Calculated properties

Compound; Space group; Theory; Remark; Bulk modulus [GPa]
Na-Au-In compound NaAu₄In₂; No. 139; DFT-r2SCAN; -; 83
La₃SbTe₃; No. 198; r2SCAN+rVV10; -; 57
AgNi₂IO₆; No. 146; PET-OMat-S (machine-learned potential); not the ground state; 119
MgNi₄P₂ (magnesium nickel phosphide); No. 136; DFT-r2SCAN; -; 175